Calculated properties

According to r²SCAN, ScMnFeC2 [I-4m2] has a magnetization M of 0.54 μ_B/atom.
At the r²SCAN level, NbMnSi [P-62m] shows a magnetization M of 0.00 μ_B/atom.
According to r²SCAN, Li6BeO4 [P63mc] has a bulk modulus B_0 of 98 GPa.
At the r²SCAN level, RbPbAsO4 [P21/m] shows a nearest-neighbour bond length d(As–O) of 1.68 Å, a nearest-neighbour bond length d(Pb–O) of 2.31 Å and a nearest-neighbour bond length d(Rb–O) of 2.84 Å.
According to r²SCAN+rVV10, a F-43m boron nitride (100)/I4mm BST50 (110) [perovskite (100)] junction has a W_sep of 3.03 J/m², a shortest film–substrate distance of 1.37 Å and an interface dipole of 0.0825 eV.
At the PET-OMAD-S (machine-learned potential) level, Ir4Bi4TeSe3 [R3] shows a lowest zone-center optical phonon frequency (negative if imaginary) of 72.15 1/cm.
According to r²SCAN with spin–orbit coupling, n-type carriers in Ba3SrGe2 [Ibam] (remark: The undoped crystal's own electrons and holes change the coefficient by 10 μV/K or more up to 10¹⁸ per cm³ at 300 K, up to 10¹⁹ at 600 K and up to 10²⁰ at 900 K, and the second set's often at heavier doping and lower temperature too. Those values hang on the gap, and on giving electrons and holes the same relaxation time. r2SCAN usually makes a gap too narrow. HSE06 gives these bands a gap of 0.24 eV) has a thermopower S with 1e+18 carriers/cm³ at 300 K of -189 μV/K, a thermopower S with 1e+19 carriers/cm³ at 300 K of -116 μV/K and a thermopower S with 1e+20 carriers/cm³ at 300 K of -44 μV/K.
At the r²SCAN with HSE06 band edges level, nitrogen on the oxygen site in cadmium pyroborate (Cd2B2O5) [P-1] (Wyckoff position 2i (0.48, 0.15, 0.7), at the chemical potential limit that most favours the defect) shows a charge-state +1 formation energy (E_F at the VB maximum) of 2.25 eV, a charge-state 0 formation energy (E_F at the VB maximum) of 2.81 eV and a charge-state -1 formation energy (E_F at the VB maximum) of 5.14 eV.
According to r²SCAN, Ta2Nb5Ir [I4/mmm] has an average QTAIM atomic volume of Ta of 18.2 Å^3, an average QTAIM atomic volume of Nb of 15.9 Å^3 and an average QTAIM atomic volume of Ir of 23.2 Å^3.
At the r²SCAN level, SrYGa [Pnma] shows a nearest-neighbour bond length d(Y–Ga) of 2.96 Å and a nearest-neighbour bond length d(Sr–Ga) of 3.26 Å.
At the r²SCAN level, Ca2Ir2Sn2B [C2/m] shows a ⟨ε_2^inter⟩ (800–2500 nm) of 21.
At the r²SCAN level, hole self-trapping in Ti2Ni2AlBi [I-42d] (remark: no self-trapped carrier was found) shows an energy gain upon self-trapping of 0.00 eV.
According to r²SCAN, a (112)-oriented surface of allabogdanite (diiron phosphide) has an E_vac − E_F of 4.55 eV.
At the r²SCAN level, LiLa3SnS7 [P63] shows a computed VBM–CBM gap of 2.46 eV. In the lab, it shows a band gap of 2.4 eV (hexagonal).
According to DD-RSH-CAM, Li on Ca's site in CaMg3GeN4 [Cm] (remark: further charges may be stable) has a transition level ε(0/1-) measured from the VBM of 0.94 eV and a transition level ε(0/1-) measured down from the CBM of 1.96 eV.
According to r²SCAN, HfTiC [C2/m] has a second-order elastic constant C11 of 237 GPa, a second-order elastic constant C12 of 45.4 GPa, a second-order elastic constant C13 of 71.3 GPa, a second-order elastic constant C22 of 318 GPa, a second-order elastic constant C23 of 86.3 GPa and a second-order elastic constant C33 of 301 GPa.
According to r²SCAN, Hf2TiNi3PdAs4 [Pm] has a 5d orbital population per Hf atom (occupied states) of 3.1, an E_F-referenced center of mass of the occupied Hf 5d partial DOS of -3.38 eV, a 3d orbital population per Ti atom (occupied states) of 3.0, an E_F-referenced center of mass of the occupied Ti 3d partial DOS of -2.37 eV, a 3d orbital population per Ni atom (occupied states) of 8.9 and an E_F-referenced center of mass of the occupied Ni 3d partial DOS of -2.31 eV.
According to r²SCAN, SrLa5Ag6 [Cmmm] has an ε_2 at 0.5 eV excluding the intraband (Drude) term of 49, an ε_2 at 0.75 eV excluding the intraband (Drude) term of 32, an ε_2 at 1 eV excluding the intraband (Drude) term of 24, an ε_2 at 1.25 eV excluding the intraband (Drude) term of 15, an ε_2 at 1.5 eV excluding the intraband (Drude) term of 11 and an ε_2 at 2 eV excluding the intraband (Drude) term of 11.
According to r²SCAN, BaIrCuGa2 [P4/mmm] (remark: metallic, and in good metals electrons carry most of the heat) has a Pugh's ratio B/G of 2.52, a longitudinal acoustic velocity of 4.05 km/s, a transverse sound velocity of 2.07 km/s, a mean sound speed of 2.31 km/s, a θ_Debye of 243 K and an amorphous limit of the lattice thermal conductivity of 0.57 W/(m K).
At the rev-vdW-DF2 level, TcPt3O6 [Cmmm] (-1.5% isotropic strain within the (010) plane) shows a mean density of states in a window of roughly ±0.2 eV centred on E_F of 0.511 states/eV per atom, an E(ε) − E(0) of 4.978 meV per atom and an average in-plane stress (σ_xx + σ_yy)/2 (tensile > 0) of -4.419 GPa.
According to r²SCAN, Ti8AlGe2 [C2/m] has a magnetization M of 0.00 μ_B/atom.
At the r²SCAN+rVV10 level, CsTiAt3 [P63/mmc] shows an energy above hull (E_hull) of 0.0 meV per atom, a volumetric mass density of 6.42 g/cm³ and a formation energy with SOC of -0.932 eV per atom.
According to r²SCAN, Mg3In2Ga2 [C2/m] has a volume-normalized absorption cross section of a small nanosphere in water (400–700 nm) of 5.2 μm²/μm³ and a volume-normalized absorption cross section of a small nanosphere in water (700–1350 nm) of 1.4 μm²/μm³.
At the r²SCAN level, AcZnPuO6 [P312] shows an electron effective mass m* of 7.20 mₑ.
At the HSE12s level, Ta5Se4 [I4/m] shows a mean density of states in a window of roughly ±0.2 eV centred on E_F of 0.382 states/eV per atom.
At the r²SCAN level, Ag7O8(NO3) [Fmm2] shows a reflectance trough wavelength of 700 nm and a R at the reflectance dip of 26 %.
According to r²SCAN+rVV10, C8H6FNO [P21] has a Pugh's ratio B/G of 2.86, a longitudinal acoustic velocity of 3.63 km/s, a transverse sound velocity of 1.77 km/s, a mean sound speed of 1.99 km/s, a θ_Debye of 279 K and an amorphous limit of the lattice thermal conductivity of 0.88 W/(m K).
According to MACE-MPA-0 (machine-learned potential), the neutral silicon vacancy (site 3 of 3) in SnGe12Si3 [P3m1] (relative to the pure elements, supercell of 64 atoms) has an E_f of 1.83 eV.
According to r²SCAN, Hf2ZrNi3PdAs4 [Pm] has a PDOS(E_F) of hafnium 5d orbitals per eV per atom of Hf of 0.17, a PDOS(E_F) of zirconium 4d orbitals per eV per atom of Zr of 0.25, a PDOS(E_F) of nickel 3d orbitals per eV per atom of Ni of 0.15, a PDOS(E_F) of palladium 4d orbitals per eV per atom of Pd of 0.057, a PDOS(E_F) of arsenic 4s orbitals per eV per atom of As of 0.005 and a PDOS(E_F) of arsenic 4p orbitals per eV per atom of As of 0.062.
According to r²SCAN, Cr5S8 [C2/m] has a shear modulus G of 45.2 GPa, a modulus of elasticity of 112 GPa, a Poisson's ratio ν of 0.23, a volumetric mass density of 3.80 g/cm³, a B of 67.7 GPa and a universal anisotropy index A^U of 0.39.
According to r²SCAN+SOC, Tl2Cu6Se3S [Cm] (remark: doubtful: it includes the strain energy of another functional's geometry) has a mixing energy relative to TlCu3Se2 and TlCu3S2 in the C2/m structure of 5.114 meV per atom.
At the r²SCAN level, hafnium germanate (HfGeO4) [I41/amd] (temperature: 300) shows a largest principal value of the r2SCAN BTE lattice thermal conductivity tensor at 300 K of 14.35 W/(m K), a mean κ_lat at 300 K with no phonon–isotope scattering (r2SCAN phonon BTE) of 13.05 W/(m K), a four-phonon scattering fraction for heat-carrying modes at 300 K from the Boltzmann transport equation with r2SCAN of 4.1 %, a phonon mean-free-path at a normalised accumulated thermal conductivity of 0.5 at 300 K (Peierls–Boltzmann equation, r²SCAN) of 49.2 nm, an aa component of the lattice thermal conductivity tensor at 300 K (BTE with r2SCAN force constants) of 12.26 W/(m K) and a κ_L along b at 300 K (r2SCAN, phonon BTE) of 12.26 W/(m K).